Simulation summary

Within r2SCAN+rVV10 with HSE06 band edges, a Li-for-Ca substitution (Li(Ca)) in tetragonal ordered Sr0.5Ca0.5Se (P4/nmm, #129) (remark: further charges may be stable) is found to have a ZPL position for electron capture by a center of charge 0 of 2.51 eV, a relaxation energy E_rel (electron capture, initial charge 0) of 0.48 eV, a mean phonon energy ħω for electron capture at q = 0 of 24 meV, a lower-bound Huang-Rhys factor for capture of an electron by the defect with charge 0 of 20.4, a classical electron capture barrier ΔE_b (initial charge 0) of 2.11 eV and a peak photon energy emitted if electron capture by the 0 charge state is radiative of 2.02 eV.
Within DFT-HSE06, P on S's site in wurtzite CdS (P63mc) is found to have a ZPL position for electron capture by a center of charge 0 of 1.40 eV, a relaxation energy E_rel (electron capture, initial charge 0) of 0.42 eV, a mean phonon energy ħω for electron capture at q = 0 of 26 meV, a lower-bound Huang-Rhys factor for capture of an electron by the defect with charge 0 of 16.3, a classical electron capture barrier ΔE_b (initial charge 0) of 0.57 eV and a peak photon energy emitted if electron capture by the 0 charge state is radiative of 0.98 eV.
Within r2SCAN+rVV10 with HSE06 band edges, a vacant Cd site (Va(Cd)) in tetragonal Hg2Cd2ZnSe5 (I-4m2, #119) (remark: further charges may be stable) is found to have a zero-phonon transition energy for hole capture by the q = +1 defect of 0.47 eV and a ΔE_b (classical, nonradiative hole capture, q = +1) of 0.01 eV.
Zr on Sc's site in Sr2ScGaS5 (Cmc21) was studied in r2SCAN with HSE06 band edges (remark: further charges may be stable), where its zero-phonon transition energy for hole capture by the q = 0 defect equals 2.27 eV, its Franck-Condon shift d_FC for capture of a hole by a center of charge 0 equals 0.39 eV, its average vibrational quantum for hole capture by a center of charge 0 equals 34 meV, its S (Huang–Rhys, lower bound) for h⁺ capture at q = 0 equals 11.4, its ΔE_b (classical, nonradiative hole capture, q = 0) equals 2.31 eV and its photoluminescence peak energy for radiative recombination of a valence-band hole with the defect in charge state 0 equals 1.89 eV.
A Mg-for-La substitution (Mg(La)) in hexagonal La3CuSiS7 (P63, #173) was studied in r2SCAN with HSE06 band edges (remark: further charges may be stable), where its ZPL position for electron capture by a center of charge 0 equals 2.06 eV, its relaxation energy E_rel (electron capture, initial charge 0) equals 0.37 eV, its mean phonon energy ħω for electron capture at q = 0 equals 23 meV, its lower-bound Huang-Rhys factor for capture of an electron by the defect with charge 0 equals 15.7, its classical electron capture barrier ΔE_b (initial charge 0) equals 1.94 eV and its peak photon energy emitted if electron capture by the 0 charge state is radiative equals 1.69 eV.
Within r2SCAN with HSE06 band edges, a Ce-for-Ba substitution (Ce(Ba)) in orthorhombic BaSiN2 (Cmce, #64) is found to have a zero-phonon transition energy for hole capture by the q = 0 defect of 2.98 eV, a Franck-Condon shift d_FC for capture of a hole by a center of charge 0 of 0.52 eV, an average vibrational quantum for hole capture by a center of charge 0 of 61 meV, a S (Huang–Rhys, lower bound) for h⁺ capture at q = 0 of 8.6, a ΔE_b (classical, nonradiative hole capture, q = 0) of 2.89 eV and a photoluminescence peak energy for radiative recombination of a valence-band hole with the defect in charge state 0 of 2.46 eV.
A Ni-for-Zn substitution (Ni(Zn)) in cubic ordered Cd0.875Zn0.125Te (F-43m, #216) was studied in r2SCAN+rVV10 with HSE06 band edges, where its zero-phonon transition energy for hole capture by the q = -1 defect equals 1.12 eV, its Franck-Condon shift d_FC for capture of a hole by a center of charge -1 equals 0.13 eV, its photoluminescence peak energy for radiative recombination of a valence-band hole with the defect in charge state -1 equals 1.00 eV and its PL FWHM (300 K, hole capture, initial charge -1) equals 0.19 eV.
Within r2SCAN with HSE06 band edges, a Be-for-B substitution (Be(B)) in rhombohedral Sr6CaHf(BO3)6 (R-3, #148) is found to have a ZPL position for electron capture by a center of charge 0 of 5.03 eV, a relaxation energy E_rel (electron capture, initial charge 0) of 1.48 eV, a mean phonon energy ħω for electron capture at q = 0 of 66 meV, a lower-bound Huang-Rhys factor for capture of an electron by the defect with charge 0 of 22.5, a classical electron capture barrier ΔE_b (initial charge 0) of 2.12 eV and a peak photon energy emitted if electron capture by the 0 charge state is radiative of 3.55 eV.
An O-for-F substitution (O(F)) in rhombohedral CdSnF6 (R-3, #148) was studied in r2SCAN with HSE06 band edges, where its zero-phonon transition energy for hole capture by the q = -1 defect equals 4.04 eV, its Franck-Condon shift d_FC for capture of a hole by a center of charge -1 equals 1.38 eV, its average vibrational quantum for hole capture by a center of charge -1 equals 52 meV, its S (Huang–Rhys, lower bound) for h⁺ capture at q = -1 equals 26.6, its ΔE_b (classical, nonradiative hole capture, q = -1) equals 1.27 eV and its photoluminescence peak energy for radiative recombination of a valence-band hole with the defect in charge state -1 equals 2.65 eV.
Within r2SCAN with HSE06 band edges, an O-for-As substitution (O(As)) in cubic ordered In0.125Ga0.875As (F-43m, #216) (Wyckoff 16e, x = 0.13, y = 0.13, z = 0.13) is found to have a zero-phonon transition energy for hole capture by the q = -1 defect of 0.61 eV, a Franck-Condon shift d_FC for capture of a hole by a center of charge -1 of 0.35 eV, an average vibrational quantum for hole capture by a center of charge -1 of 14 meV, a S (Huang–Rhys, lower bound) for h⁺ capture at q = -1 of 24.1 and a ΔE_b (classical, nonradiative hole capture, q = -1) of 0.05 eV.
A N-for-O substitution (N(O)) in orthorhombic strontium hafnium oxide (Pnma, #62) (Wyckoff 8d, x = 0.22, y = 0.54, z = 0.72) was studied in DFT-HSE06 (remark: further charges may be stable), where its ZPL position for electron capture by a center of charge 0 equals 3.66 eV, its relaxation energy E_rel (electron capture, initial charge 0) equals 1.20 eV, its mean phonon energy ħω for electron capture at q = 0 equals 52 meV, its lower-bound Huang-Rhys factor for capture of an electron by the defect with charge 0 equals 23.1, its classical electron capture barrier ΔE_b (initial charge 0) equals 1.26 eV and its peak photon energy emitted if electron capture by the 0 charge state is radiative equals 2.46 eV.
A Mg-for-La substitution (Mg(La)) in tetragonal La2Pd2O5 (P42/m, #84) was studied in r2SCAN with HSE06 band edges (remark: further charges may be stable), where its ZPL position for electron capture by a center of charge 0 equals 2.36 eV, its relaxation energy E_rel (electron capture, initial charge 0) equals 0.35 eV, its mean phonon energy ħω for electron capture at q = 0 equals 33 meV, its lower-bound Huang-Rhys factor for capture of an electron by the defect with charge 0 equals 10.6, its classical electron capture barrier ΔE_b (initial charge 0) equals 2.85 eV and its peak photon energy emitted if electron capture by the 0 charge state is radiative equals 2.01 eV.
Antisite Be on the Si sublattice (Be(Si)) in chalcopyrite beryllium silicon nitride (I-42d, #122) was studied in r2SCAN with HSE06 band edges, where its ZPL position for electron capture by a center of charge -1 equals 2.57 eV, its relaxation energy E_rel (electron capture, initial charge -1) equals 1.12 eV, its mean phonon energy ħω for electron capture at q = -1 equals 84 meV, its lower-bound Huang-Rhys factor for capture of an electron by the defect with charge -1 equals 13.4, its classical electron capture barrier ΔE_b (initial charge -1) equals 0.46 eV and its peak photon energy emitted if electron capture by the -1 charge state is radiative equals 1.44 eV.
Within r2SCAN with HSE06 band edges, a vacant O site (Va(O)) in rhombohedral KErO2 (R-3m, #166) (remark: further charges may be stable) is found to have a ZPL position for electron capture by a center of charge +2 of 3.08 eV, a relaxation energy E_rel (electron capture, initial charge +2) of 0.92 eV, a mean phonon energy ħω for electron capture at q = +2 of 44 meV, a lower-bound Huang-Rhys factor for capture of an electron by the defect with charge +2 of 20.7, a classical electron capture barrier ΔE_b (initial charge +2) of 1.28 eV and a peak photon energy emitted if electron capture by the +2 charge state is radiative of 2.16 eV.
Within r2SCAN with HSE06 band edges, a N-for-O substitution (N(O)) in monoclinic caesium oxalate (P21/c, #14) (Wyckoff 4e, x = 0.23, y = 0.05, z = 0.33) is found to have a zero-phonon transition energy for hole capture by the q = -1 defect of 3.13 eV, an average vibrational quantum for hole capture by a center of charge -1 of 95 meV, a photoluminescence peak energy for radiative recombination of a valence-band hole with the defect in charge state -1 of 2.25 eV and a PL FWHM (300 K, hole capture, initial charge -1) of 0.70 eV.
A vacant O site (Va(O)) in monoclinic Ca2Ge3O8 (C2/m, #12) (8j site at (0.1, 0.22, 0.89)) was studied in r2SCAN with HSE06 band edges (remark: further charges may be stable), where its zero-phonon transition energy for hole capture by the q = 0 defect equals 2.69 eV, its Franck-Condon shift d_FC for capture of a hole by a center of charge 0 equals 1.44 eV, its average vibrational quantum for hole capture by a center of charge 0 equals 47 meV, its S (Huang–Rhys, lower bound) for h⁺ capture at q = 0 equals 30.6, its ΔE_b (classical, nonradiative hole capture, q = 0) equals 0.27 eV and its photoluminescence peak energy for radiative recombination of a valence-band hole with the defect in charge state 0 equals 1.25 eV.
Within r2SCAN with HSE06 band edges, Mg on Sc's site in YScO3 (Pnma) is found to have a ZPL position for electron capture by a center of charge 0 of 5.56 eV, a relaxation energy E_rel (electron capture, initial charge 0) of 1.10 eV, a mean phonon energy ħω for electron capture at q = 0 of 52 meV, a lower-bound Huang-Rhys factor for capture of an electron by the defect with charge 0 of 21.2, a classical electron capture barrier ΔE_b (initial charge 0) of 4.54 eV and a peak photon energy emitted if electron capture by the 0 charge state is radiative of 4.47 eV.
Within r2SCAN+rVV10 with HSE06 band edges, a Zr-for-Bi substitution (Zr(Bi)) in tetragonal bismuth(V) fluoride (I4/m, #87) is found to have a zero-phonon transition energy for hole capture by the q = -1 defect of 2.79 eV.
Cl on S's site in Rb6InP3S14 (C2/c) (site 8f at 0.07 0.05 0.35) was studied in r2SCAN+rVV10 with HSE06 band edges, where its zero-phonon transition energy for hole capture by the q = 0 defect equals 1.59 eV and its ΔE_b (classical, nonradiative hole capture, q = 0) equals 0.02 eV.
Within r2SCAN with HSE06 band edges, antisite Ca on the Sn sublattice (Ca(Sn)) in nordenskiöldine (CaSn(BO3)2) (remark: further charges may be stable) is found to have a ZPL position for electron capture by a center of charge -1 of 3.36 eV, a relaxation energy E_rel (electron capture, initial charge -1) of 1.25 eV, a mean phonon energy ħω for electron capture at q = -1 of 91 meV, a lower-bound Huang-Rhys factor for capture of an electron by the defect with charge -1 of 13.7, a classical electron capture barrier ΔE_b (initial charge -1) of 0.88 eV and a peak photon energy emitted if electron capture by the -1 charge state is radiative of 2.10 eV.
Within r2SCAN with HSE06 band edges, antisite Mg on the Ge sublattice (Mg(Ge)) in triclinic MgGe2O5 (P-1, #2) (site 1b, x/a = 0, y/b = 0, z/c = 0.5) is found to have a ZPL position for electron capture by a center of charge -1 of 3.03 eV, a relaxation energy E_rel (electron capture, initial charge -1) of 1.28 eV, a mean phonon energy ħω for electron capture at q = -1 of 62 meV, a lower-bound Huang-Rhys factor for capture of an electron by the defect with charge -1 of 20.5 and a peak photon energy emitted if electron capture by the -1 charge state is radiative of 1.75 eV.
A Br-for-S substitution (Br(S)) in orthorhombic Ba3ThSe5S2 (Imm2, #44) was studied in r2SCAN+rVV10 with HSE06 band edges, where its ZPL position for electron capture by a center of charge 0 equals 1.61 eV, its relaxation energy E_rel (electron capture, initial charge 0) equals 0.58 eV, its mean phonon energy ħω for electron capture at q = 0 equals 20 meV, its lower-bound Huang-Rhys factor for capture of an electron by the defect with charge 0 equals 28.7, its classical electron capture barrier ΔE_b (initial charge 0) equals 0.46 eV and its peak photon energy emitted if electron capture by the 0 charge state is radiative equals 1.03 eV.
Within r2SCAN with HSE06 band edges, a S interstitial (S(i)) in monoclinic Bi3In5S12 (C2/m, #12) (remark: further charges may be stable) is found to have a ZPL position for electron capture by a center of charge +1 of 1.16 eV, a relaxation energy E_rel (electron capture, initial charge +1) of 0.25 eV, a mean phonon energy ħω for electron capture at q = +1 of 23 meV, a lower-bound Huang-Rhys factor for capture of an electron by the defect with charge +1 of 10.8, a classical electron capture barrier ΔE_b (initial charge +1) of 0.81 eV and a peak photon energy emitted if electron capture by the +1 charge state is radiative of 0.90 eV.
Within r2SCAN with HSE06 band edges, antisite Sb on the Bi sublattice (Sb(Bi)) in monoclinic Bi2CuSbO6 (P21/c, #14) is found to have a ZPL position for electron capture by a center of charge +1 of 2.12 eV, a relaxation energy E_rel (electron capture, initial charge +1) of 0.45 eV, a mean phonon energy ħω for electron capture at q = +1 of 45 meV, a lower-bound Huang-Rhys factor for capture of an electron by the defect with charge +1 of 10.0, a classical electron capture barrier ΔE_b (initial charge +1) of 1.54 eV and a peak photon energy emitted if electron capture by the +1 charge state is radiative of 1.67 eV.
A F-for-O substitution (F(O)) in monoclinic DyMoO4Cl (C2/m, #12) (8j site at (0.2, 0.31, 0.15)) was studied in r2SCAN with HSE06 band edges, where its zero-phonon transition energy for hole capture by the q = 0 defect equals 2.67 eV, its Franck-Condon shift d_FC for capture of a hole by a center of charge 0 equals 1.53 eV, its average vibrational quantum for hole capture by a center of charge 0 equals 56 meV, its ΔE_b (classical, nonradiative hole capture, q = 0) equals 0.21 eV, its photoluminescence peak energy for radiative recombination of a valence-band hole with the defect in charge state 0 equals 1.14 eV and its PL FWHM (300 K, hole capture, initial charge 0) equals 0.77 eV.
Within r2SCAN with HSE06 band edges, a F-for-O substitution (F(O)) in hexagonal BaGeSi3O9 (P-6c2, #188) (crystallographic site 12l, atomic coordinates 0.1, 0.43, 0.11) is found to have a zero-phonon transition energy for hole capture by the q = -1 defect of 4.40 eV, a Franck-Condon shift d_FC for capture of a hole by a center of charge -1 of 2.87 eV, a photoluminescence peak energy for radiative recombination of a valence-band hole with the defect in charge state -1 of 1.53 eV and a PL FWHM (300 K, hole capture, initial charge -1) of 1.02 eV.
Within r2SCAN with HSE06 band edges, a K-for-Ba substitution (K(Ba)) in orthorhombic Ba4PtTi2O10 (Cmce, #64) (at (0, 0.23, 0.1), Wyckoff 8f) (remark: further charges may be stable) is found to have a ZPL position for electron capture by a center of charge 0 of 2.95 eV, a relaxation energy E_rel (electron capture, initial charge 0) of 0.77 eV, a mean phonon energy ħω for electron capture at q = 0 of 69 meV, a lower-bound Huang-Rhys factor for capture of an electron by the defect with charge 0 of 11.1, a classical electron capture barrier ΔE_b (initial charge 0) of 1.56 eV and a peak photon energy emitted if electron capture by the 0 charge state is radiative of 2.18 eV.
An O interstitial (O(i)) in wolframite-type gallium orthotantalate (P2/c, #13) was studied in r2SCAN with HSE06 band edges, where its zero-phonon transition energy for hole capture by the q = -2 defect equals 2.70 eV, its Franck-Condon shift d_FC for capture of a hole by a center of charge -2 equals 1.23 eV, its photoluminescence peak energy for radiative recombination of a valence-band hole with the defect in charge state -2 equals 1.48 eV and its PL FWHM (300 K, hole capture, initial charge -2) equals 0.64 eV.
A Li-for-Sr substitution (Li(Sr)) in monoclinic SrCa3Hf4O12 (Pm, #6) was studied in r2SCAN with HSE06 band edges (remark: further charges may be stable), where its ZPL position for electron capture by a center of charge 0 equals 5.16 eV, its relaxation energy E_rel (electron capture, initial charge 0) equals 1.22 eV, its mean phonon energy ħω for electron capture at q = 0 equals 47 meV, its lower-bound Huang-Rhys factor for capture of an electron by the defect with charge 0 equals 25.8, its classical electron capture barrier ΔE_b (initial charge 0) equals 3.18 eV and its peak photon energy emitted if electron capture by the 0 charge state is radiative equals 3.94 eV.
F on Te's site in AgZnGaTe3 (Cm) (site 2a at 0.5 0 0.73) was studied in r2SCAN+rVV10 with HSE06 band edges, where its zero-phonon transition energy for hole capture by the q = 0 defect equals 0.82 eV, its Franck-Condon shift d_FC for capture of a hole by a center of charge 0 equals 0.68 eV, its average vibrational quantum for hole capture by a center of charge 0 equals 19 meV, its S (Huang–Rhys, lower bound) for h⁺ capture at q = 0 equals 35.2 and its ΔE_b (classical, nonradiative hole capture, q = 0) equals 0.01 eV.
Interstitial H in Tl3VSe4 (I-43m) was studied in r2SCAN+rVV10 with HSE06 band edges, where its zero-phonon transition energy for hole capture by the q = 0 defect equals 1.39 eV, its Franck-Condon shift d_FC for capture of a hole by a center of charge 0 equals 0.35 eV, its average vibrational quantum for hole capture by a center of charge 0 equals 47 meV, its ΔE_b (classical, nonradiative hole capture, q = 0) equals 0.75 eV, its photoluminescence peak energy for radiative recombination of a valence-band hole with the defect in charge state 0 equals 1.03 eV and its PL FWHM (300 K, hole capture, initial charge 0) equals 0.36 eV.
Within r2SCAN with HSE06 band edges, an O interstitial (O(i)) in triclinic ordered Hf0.75Zr0.25O2 (P1, #1) is found to have a ZPL position for electron capture by a center of charge 0 of 3.17 eV and a classical electron capture barrier ΔE_b (initial charge 0) of 0.00 eV.